When MnFeCoNi (space group Pmm2, #25) is calculated with PET-OMat-S (machine-learned potential), the unit cell volume (4 atoms) is 42.88 Å³ and the volume per atom is 10.72 Å³.
When SiN2 (space group Pa-3, #205) is calculated with r²SCAN-L, the unit cell volume is 87.90 Å³, the number of atoms in the cell is 12 and the volume per atom is 7.325 Å³.